SevenNet-0 (machine-learned potential) run on BaCaRu₂O₆ in Amm2 finished: unit-cell volume = 257.6 Å³, number of formula units Z = 2
PBEsol run on spinel MgY2S4 in Fd-3m finished: volume of the unit cell (56 atoms) = 1347 Å³
PBEsol run on MgTaIr2 in Fm-3m finished: unit cell volume = 245.3 Å³, number of atoms in the cell = 16, volume per atom = 15.33 Å³
r2SCAN run on Ru₃Pt in P6̄m2 finished: volume of the unit cell (Z = 1) = 55.88 Å³, volume per atom = 13.97 Å³